DFT results

## Ni5PdPt6 (Cmmm)
r2SCAN meta-GGA results
total magnetic moment: 7.09 μB/formula unit

## CuNi2CoTe8 (P-3m1, no. 164)
r2SCAN+rVV10 results
total magnetic moment: 0.00 μB/formula unit

## CoNi3Pd2 (C2/m)
r2SCAN meta-GGA results
total magnetic moment: 4.97 μB/formula unit

## V3Mn2Fe (P4/mmm)
r2SCAN meta-GGA results
remark: doubtful
total magnetic moment: 1.17 μB/formula unit

## Na5P3O10 (C2/c, no. 15)
r2SCAN+rVV10 results
total magnetic moment: 0.00 μB/formula unit

## FeWN2 (P-6m2, no. 187)
r2SCAN meta-GGA results
total magnetic moment: 0.00 μB/formula unit

## Ni2BeH (I-4m2, no. 119)
r2SCAN meta-GGA results
total magnetic moment: 0.00 μB/formula unit

## CsGe3P3 (C2/m)
r2SCAN+rVV10 results
total magnetic moment: 0.00 μB/formula unit